DFT results

With r2SCAN with HSE06 band edges, we obtain for the interface between NiTi and Al2O3 (remark: a learned potential made the glass; doubtful) a hole barrier of 4.515 eV.
Calculations on orthorhombic MgSiN2(010) grown on orthorhombic GeS(001) with r2SCAN+rVV10 with HSE06 band edges yield a valence offset (film less substrate) of -2.22 eV and a conduction offset (film less substrate) of 1.68 eV.